Computed values

* Fe2TaSi in Cmcm, no. 63: r2SCAN DOS(EF) (with SOC) 0.63 per eV per atom, atomisation energy per atom including spin-orbit effects 5.66 eV atom⁻¹
* Ta2NbTe2S4 in P3m1: r2SCAN+rVV10 DOS(EF) (with SOC) 0.67 per eV per atom